Compound	Space group	Functional	Unit cell volume (hexagonal axes) [Å³]	Number of atoms in the cell	Volume per atom [Å³]
LiScS2	R-3m	r2SCAN meta-GGA	215.2	12	17.93